Computed values

With HSE06, we obtain for monoclinic Na4AlGaF10 (No. 12) a unit cell volume of 410.6 Å³ and a number of formula units Z of 2.
With r2SCANh, we obtain for hexagonal Sm3CuSiS7 (No. 173) a unit cell volume (24 atoms) of 502.1 Å³.
Calculations on monoclinic AuInSiTe4 (No. 5) with r2SCAN yield a unit cell volume of 489.2 Å³ and a number of formula units Z of 2.
Calculations on NbV4Mo (F-43m) with PET-OMAD-S (machine-learned potential) yield a unit cell volume of 341.0 Å³, a number of atoms in the cell of 24 and a volume per atom of 14.21 Å³.
With PBEsol, we obtain for trigonal Ga2Al4P5As (No. 156) a unit cell volume of 248.9 Å³, a number of formula units Z of 1 and a volume per atom of 20.74 Å³.
With r2SCAN, we obtain for cubic HfSi (No. 216) a unit cell volume of 220.4 Å³, a number of formula units Z of 4 and a volume per atom of 27.55 Å³.
Calculations on Sc5BN6 (R32) with r2SCAN+rVV10 yield a unit cell volume (hexagonal axes) of 447.3 Å³ and a number of formula units Z of 3.
With PBEsol, we obtain for BaSrCu4 (Immm) a unit cell volume of 267.9 Å³ and a number of formula units Z of 2.
With r2SCAN, we obtain for rhombohedral KYTe2 (No. 160) a unit cell volume (hexagonal axes, Z = 3) of 432.8 Å³.
With HSE06, we obtain for rhombohedral YCo2Zn (No. 160) (remark: doubtful) a unit cell volume (hexagonal axes) of 214.5 Å³ and a number of atoms in the cell of 12.
With PET-OMAD-S (machine-learned potential), we obtain for tetragonal In4GaNAs4 (No. 119) a unit cell volume (Z = 2) of 482.4 Å³.
With r2SCAN+rVV10, we obtain for Ba3Bi2S7 (C2/m) a unit cell volume of 1387 Å³ and a number of formula units Z of 4.
With LDA, we obtain for InGa3NAs3 (Pm) a unit cell volume of 160.8 Å³, a number of formula units Z of 1 and a volume per atom of 20.10 Å³.
With r2SCAN+rVV10, we obtain for orthorhombic Ag3SbSe2S2 (No. 31) a unit cell volume of 393.1 Å³, a number of formula units Z of 2 and a volume per atom of 24.57 Å³.
Calculations on trigonal K2La2SSe3 (No. 156) with HSE06 yield a unit cell volume of 253.6 Å³ and a number of formula units Z of 1.
With PBEsol, we obtain for beta-quartz GeO2 a unit cell volume (Z = 3) of 148.0 Å³.
With HSE06, we obtain for tetragonal La12Zn3Al (No. 123) a unit cell volume of 499.9 Å³ and a number of formula units Z of 1.
Calculations on orthorhombic CrFeCo2 (No. 44) with r2SCAN yield a unit cell volume of 92.80 Å³, a number of formula units Z of 2 and a volume per atom of 11.60 Å³.
Calculations on trigonal GaVC2 (No. 156) with PBEsol yield a unit cell volume of 92.06 Å³ and a number of atoms in the cell of 8.
Calculations on orthorhombic CaCo2MnO6 (No. 63) with r2SCAN+U yield a unit cell volume of 451.2 Å³, a number of formula units Z of 4 and a volume per atom of 11.28 Å³.
With BLYP, we obtain for cubic MnCo2Ge (No. 225) a unit cell volume of 197.2 Å³ and a number of atoms in the cell of 16.
With SevenNet-l3i5 (machine-learned potential), we obtain for BeCd3Te4 (P-43m) a unit cell volume (8 atoms) of 262.4 Å³.
With r2SCAN, we obtain for NaFeP (P4/nmm) a unit cell volume of 102.3 Å³, a number of formula units Z of 2 and a volume per atom of 17.05 Å³.
With rigid-ion Morse (force field), we obtain for Sc4Si3GeO14 (R-3m) (remark: doubtful: it relaxed to a cell whose proportions differ from the given one's by over 8%) a unit cell volume (hexagonal axes) of 657.4 Å³, a number of atoms in the cell of 66 and a volume per atom of 9.960 Å³.
Calculations on cubic Mo3TlN (No. 221) with PBE yield a unit cell volume (Z = 1) of 74.03 Å³.
With PBEsol, we obtain for orthorhombic TiMoNiSi3 (No. 38) a unit cell volume (Z = 2) of 160.8 Å³.
Calculations on monoclinic Hg5ZnS4TeSe (No. 6) with PET-MAD-S 1.6 (machine-learned potential) yield a unit cell volume (12 atoms) of 323.0 Å³ and a volume per atom of 26.92 Å³.
With r2SCAN, we obtain for cubic YMgIr4 (No. 216) a unit cell volume of 410.9 Å³, a number of atoms in the cell of 24 and a volume per atom of 17.12 Å³.
With rev-vdW-DF2, we obtain for orthorhombic La3Tl2 (No. 71) a unit cell volume (10 atoms) of 335.9 Å³.
Calculations on tetragonal Fe3Ni4Al (No. 139) with r2SCAN yield a unit cell volume of 182.3 Å³, a number of formula units Z of 2 and a volume per atom of 11.39 Å³.
With vdW-DF-cx, we obtain for monoclinic TaOBr2 (No. 12) a unit cell volume (16 atoms) of 360.6 Å³.
Calculations on CoAg (P-6m2) with PBEsol yield a unit cell volume (Z = 1) of 27.60 Å³.